Compound  Symmetry  Method  Remark  Result
SrBiS2F  P4/nmm  HSE06 + spin-orbit coupling  -  σ_a/τ (undoped, 600 K) 0.036 ×10¹⁸ per Ω m s; σ_a/τ (undoped, 900 K) 0.49 ×10¹⁸ per Ω m s
InP3  R-3m  HSE06 + spin-orbit coupling  -  electrical conductivity per relaxation time σ/τ of the undoped material at 300 K 50 ×10¹⁸ per Ω m s; electrical conductivity per relaxation time σ/τ of the undoped material at 600 K 52 ×10¹⁸ per Ω m s; electrical conductivity per relaxation time σ/τ of the undoped material at 900 K 54 ×10¹⁸ per Ω m s
orthorhombic Ag₂SnSeS₂  Cmc2₁, No. 36  HSE06 + spin-orbit coupling  -  σ_a/τ (undoped, 600 K) 0.00018 ×10¹⁸ per Ω m s; σ_a/τ (undoped, 900 K) 0.0098 ×10¹⁸ per Ω m s; intrinsic σ/τ along b at 600 K 0.00022 ×10¹⁸ per Ω m s; intrinsic σ/τ along b at 900 K 0.012 ×10¹⁸ per Ω m s; intrinsic c-axis conductivity per unit relaxation time (σ_c/τ) at T = 600 K 0.00031 ×10¹⁸ per Ω m s; intrinsic c-axis conductivity per unit relaxation time (σ_c/τ) at T = 900 K 0.017 ×10¹⁸ per Ω m s
monoclinic In₂Se₅  Cc, No. 9  r2SCAN + spin-orbit coupling  -  electrical conductivity per relaxation time σ/τ of the undoped material at 900 K 0.00098 ×10¹⁸ per Ω m s
trigonal BiPdSbO₆  P312, No. 149  r2SCAN + spin-orbit coupling  The undoped crystal's own electrons and holes change the coefficient by 10 μV/K or more up to 10¹⁹ per cm³ at 900 K, and the second set's often at heavier doping and lower temperature too. Those values hang on the gap, and on giving electrons and holes the same relaxation time. r2SCAN usually makes a gap too narrow. HSE06 gives these bands a gap of 1.62 eV  electrical conductivity per relaxation time σ/τ of the undoped material at 600 K 0.00083 ×10¹⁸ per Ω m s; electrical conductivity per relaxation time σ/τ of the undoped material at 900 K 0.030 ×10¹⁸ per Ω m s
orthorhombic diantimony triselenide (Sb₂Se₃)  Fdd2, No. 43  r2SCAN + spin-orbit coupling  The undoped crystal's own electrons and holes change the coefficient by 10 μV/K or more up to 10¹⁸ per cm³ at 300 K, up to 10¹⁹ at 600 K and up to 10²⁰ at 900 K, and the second set's often at heavier doping and lower temperature too. Those values, of which some even have their sign reversed, hang on the gap, and on giving electrons and holes the same relaxation time. r2SCAN usually makes a gap too narrow. HSE06 gives these bands a gap of 0.39 eV  σ_a/τ (undoped, 300 K) 0.011 ×10¹⁸ per Ω m s; σ_a/τ (undoped, 600 K) 0.28 ×10¹⁸ per Ω m s; σ_a/τ (undoped, 900 K) 1.5 ×10¹⁸ per Ω m s; intrinsic σ/τ along b at 300 K 0.094 ×10¹⁸ per Ω m s; intrinsic σ/τ along b at 600 K 1.7 ×10¹⁸ per Ω m s; intrinsic σ/τ along b at 900 K 6.3 ×10¹⁸ per Ω m s
monoclinic Ca₂BiF  P2₁/c, No. 14  r2SCAN + spin-orbit coupling  The undoped crystal's own electrons and holes change the coefficient by 10 μV/K or more up to 10¹⁸ per cm³ at 900 K, and the second set's often at heavier doping and lower temperature too. Those values hang on the gap, and on giving electrons and holes the same relaxation time. r2SCAN usually makes a gap too narrow  electrical conductivity per relaxation time σ/τ of the undoped material at 600 K 0.00015 ×10¹⁸ per Ω m s; electrical conductivity per relaxation time σ/τ of the undoped material at 900 K 0.0094 ×10¹⁸ per Ω m s
tetragonal Ag₂GaAlTe₄  I4̄, No. 82  HSE06 + spin-orbit coupling  -  electrical conductivity per relaxation time σ/τ of the undoped material at 900 K 0.00038 ×10¹⁸ per Ω m s
tetragonal Zr₂Ni₂GaSb  I4̄2d, No. 122  r2SCAN + spin-orbit coupling  The undoped crystal's own electrons and holes change the coefficient by 10 μV/K or more up to 10¹⁸ per cm³ at 600 K and up to 10²⁰ at 900 K, and the second set's often at heavier doping and lower temperature too. Those values, of which some even have their sign reversed, hang on the gap, and on giving electrons and holes the same relaxation time. HSE06 gives these bands a gap of 0.71 eV  σ_a/τ (undoped, 600 K) 0.022 ×10¹⁸ per Ω m s; σ_a/τ (undoped, 900 K) 0.39 ×10¹⁸ per Ω m s; intrinsic c-axis conductivity per unit relaxation time (σ_c/τ) at T = 600 K 0.019 ×10¹⁸ per Ω m s; intrinsic c-axis conductivity per unit relaxation time (σ_c/τ) at T = 900 K 0.33 ×10¹⁸ per Ω m s
tetragonal CdIn₂GeN₄  I4̄2m, No. 121  HSE06 + spin-orbit coupling  -  σ_a/τ (undoped, 900 K) 0.0078 ×10¹⁸ per Ω m s; intrinsic c-axis conductivity per unit relaxation time (σ_c/τ) at T = 900 K 0.0085 ×10¹⁸ per Ω m s
rhombohedral CaAg₆F₈  R3̄, No. 148  r2SCAN + spin-orbit coupling  The undoped crystal's own electrons and holes change the coefficient by 10 μV/K or more up to 10¹⁸ per cm³ at 600 K and up to 10¹⁹ at 900 K, and the second set's often at heavier doping and lower temperature too. Those values, of which some even have their sign reversed, hang on the gap, and on giving electrons and holes the same relaxation time. r2SCAN usually makes a gap too narrow. HSE06 gives these bands a gap of 2.36 eV; The holes are so heavy that they may hop rather than move in bands, which the calculation assumes  σ_a/τ (undoped, 600 K) 0.00071 ×10¹⁸ per Ω m s; σ_a/τ (undoped, 900 K) 0.037 ×10¹⁸ per Ω m s; intrinsic c-axis conductivity per unit relaxation time (σ_c/τ) at T = 600 K 0.00060 ×10¹⁸ per Ω m s; intrinsic c-axis conductivity per unit relaxation time (σ_c/τ) at T = 900 K 0.031 ×10¹⁸ per Ω m s
monoclinic Cd₂ZnTe₃  Cc, No. 9  r2SCAN + spin-orbit coupling  -  electrical conductivity per relaxation time σ/τ of the undoped material at 600 K 6.3e-05 ×10¹⁸ per Ω m s; electrical conductivity per relaxation time σ/τ of the undoped material at 900 K 0.0043 ×10¹⁸ per Ω m s
orthorhombic CaCuScSeS₂  Cmcm, No. 63  r2SCAN + spin-orbit coupling  The undoped crystal's own electrons and holes change the coefficient by 10 μV/K or more up to 10¹⁸ per cm³ at 900 K, and the second set's often at heavier doping and lower temperature too. Those values hang on the gap, and on giving electrons and holes the same relaxation time. r2SCAN usually makes a gap too narrow. HSE06 gives these bands a gap of 1.64 eV  σ_a/τ (undoped, 600 K) 0.00081 ×10¹⁸ per Ω m s; σ_a/τ (undoped, 900 K) 0.039 ×10¹⁸ per Ω m s; intrinsic σ/τ along b at 600 K 9.2e-05 ×10¹⁸ per Ω m s; intrinsic σ/τ along b at 900 K 0.0039 ×10¹⁸ per Ω m s; intrinsic c-axis conductivity per unit relaxation time (σ_c/τ) at T = 600 K 0.00035 ×10¹⁸ per Ω m s; intrinsic c-axis conductivity per unit relaxation time (σ_c/τ) at T = 900 K 0.017 ×10¹⁸ per Ω m s
orthorhombic SrRh₂Ga₂  Fddd, No. 70  r2SCAN + spin-orbit coupling  The undoped crystal's own electrons and holes change the coefficient by 10 μV/K or more up to 10¹⁹ per cm³ at 300 K, up to 10²⁰ at 600 K and up to 10²¹ at 900 K, and the second set's often at heavier doping and lower temperature too. Those values, of which some even have their sign reversed, hang on the gap, and on giving electrons and holes the same relaxation time. HSE06 gives these bands a gap of 0.05 eV  intrinsic c-axis conductivity per unit relaxation time (σ_c/τ) at T = 300 K 4.1 ×10¹⁸ per Ω m s; intrinsic c-axis conductivity per unit relaxation time (σ_c/τ) at T = 600 K 19 ×10¹⁸ per Ω m s; intrinsic c-axis conductivity per unit relaxation time (σ_c/τ) at T = 900 K 46 ×10¹⁸ per Ω m s
As2Se2S  C2/m  HSE06 + spin-orbit coupling  -  electrical conductivity per relaxation time σ/τ of the undoped material at 600 K 6.4e-05 ×10¹⁸ per Ω m s; electrical conductivity per relaxation time σ/τ of the undoped material at 900 K 0.0058 ×10¹⁸ per Ω m s
orthorhombic NbNiTe₅  Cmcm, No. 63  HSE06 + spin-orbit coupling  -  σ_a/τ (undoped, 300 K) 330 ×10¹⁸ per Ω m s; σ_a/τ (undoped, 600 K) 320 ×10¹⁸ per Ω m s; σ_a/τ (undoped, 900 K) 320 ×10¹⁸ per Ω m s; intrinsic σ/τ along b at 300 K 27 ×10¹⁸ per Ω m s; intrinsic σ/τ along b at 600 K 28 ×10¹⁸ per Ω m s; intrinsic σ/τ along b at 900 K 29 ×10¹⁸ per Ω m s